V2W2CN3 (Pmm2) by HSE03 -> cell volume V 74.78 Å³, number of formula units Z 1
Ta₂Nb₃V (R3̄m, rhombohedral) by PBEsol -> conventional cell volume (hexagonal axes) 310.0 Å³, number of formula units Z 3, volume per atom 17.22 Å³
CdTiO3 (Pnma) by r2SCAN -> cell volume (20 atoms) 221.2 Å³
FeCo₃ (Pmmm, orthorhombic) by MACE-MPA-0 (machine-learned potential) -> unit cell volume 45.05 Å³, number of formula units Z 1